DFT results

* C$_7$H$_6$Cl$_2$N$_4$ [P2$_1$/c]: r2SCAN+rVV10 with HSE06 band edges n-type Fermi-level limit below the conduction band edge 0.53 eV